DFT results

With r2SCAN, we obtain for KAgO2 (space group C2/c, No. 15) a low-frequency dielectric constant of 6.2.
With r2SCAN, we obtain for Ca2NBr (space group R-3m, No. 166) a low-frequency dielectric constant of 12.5.
Calculations on BaLaCuTeS2 (space group Cmcm, No. 63) with r2SCAN and r2SCAN+rVV10 yield a low-frequency dielectric constant of 13.2.
With PBEsol, we obtain for Be2Mg3Se5 (space group R3m) a low-frequency dielectric constant of 8.1.
With r2SCAN and r2SCAN+rVV10, we obtain for Sr5TeSe4 (space group I4/m) a low-frequency dielectric constant of 10.5.
Calculations on LiIO3 (space group P63) with r2SCAN0 yield a low-frequency dielectric constant of 7.0. Experiment gives LiIO3 (P63) a static permittivity of 6.6 (for longitudinal-wave transducer element).
With r2SCAN, we obtain for La3MgAlS7 (space group P6_3, No. 173) a low-frequency dielectric constant of 16.9.
Calculations on KLaIn2I5Cl (space group P1) with PBEsol yield a low-frequency dielectric constant of 11.1.
Calculations on Pu2O2S (space group P-3m1) with r2SCAN+U and PBEsol+U yield a low-frequency dielectric constant of 21.0.
Calculations on PbTiO3 (space group P2_1/m, No. 11) (-1.5% biaxial strain in the (100) plane) with PBEsol yield a low-frequency dielectric constant of 23.7. In experiments on unstrained PbTiO3 (P4mm), the static permittivity is 200 (ceramic, approximate).
With r2SCAN, we obtain for Ba3Sc2WO9 (space group P-3m1, No. 164) a low-frequency dielectric constant of 32.8.
Calculations on ordered Sr0.5Ca0.5O (space group I4_1/amd, No. 141) with r2SCAN yield a low-frequency dielectric constant of 20.1.
With r2SCAN, we obtain for Au2(Se2O5)(SeO3)2 (space group C2/c) a low-frequency dielectric constant of 7.3.
With r2SCAN, we obtain for Na6ZnS4 (space group P6_3mc, No. 186) a low-frequency dielectric constant of 8.0.
Calculations on Cd4Bi6O13 (space group Amm2, No. 38) with r2SCAN yield a low-frequency dielectric constant of 26.6.
With r2SCAN, we obtain for Er2Be2GeO7 (space group P-42_1m, No. 113) a low-frequency dielectric constant of 12.5.
With r2SCAN, we obtain for VRuAs (space group F-43m, No. 216) a low-frequency dielectric constant of 45.0.
With r2SCAN+U and PBEsol+U, we obtain for CoSb2O4 (space group P4_2/m, No. 84) a low-frequency dielectric constant of 10.4.
With r2SCAN+rVV10 and PBEsol+U, we obtain for VS3 (space group P2_1/m, No. 11) a low-frequency dielectric constant of 12.3.
Calculations on Al4SiO8 (space group C2/m, No. 12) with r2SCAN yield a low-frequency dielectric constant of 8.4.
With r2SCAN, we obtain for Cu2ZnZrSe4 (space group I-42m, No. 121) (+3% shear strain between [001] and [100]) (remark: doubtful) a low-frequency dielectric constant of 12.0.
Calculations on MnTa3(PO4)6 (space group P1, No. 1) with r2SCAN+U and HSE06 yield a low-frequency dielectric constant of 9.4.
With PBEsol, we obtain for MgCdZnS3 (space group R3m) (+2% uniaxial strain along [11-20]) a low-frequency dielectric constant of 8.7.
Calculations on MgMnO3 (space group R-3, No. 148) with r2SCAN+U, with HSE06's ε∞ yield a low-frequency dielectric constant of 11.9.
Calculations on CsLuTe2 (space group R-3m, No. 166) with PBEsol yield a low-frequency dielectric constant of 13.5.
Calculations on CdLa2PbO6 (space group R3, No. 146) with r2SCAN yield a low-frequency dielectric constant of 19.3.
Calculations on NaMnGe2O6 (space group C2/c, No. 15) with r2SCAN+U and HSE06 yield a low-frequency dielectric constant of 9.0.
With PBEsol, we obtain for BaSr8As6 (space group R-3, No. 148) (remark: doubtful) a low-frequency dielectric constant of 18.3.
With LDA, we obtain for chalcopyrite CdSiAs2 a low-frequency dielectric constant of 15.8.
With r2SCAN, we obtain for La4B6O15 (space group C2/c, No. 15) a low-frequency dielectric constant of 14.4.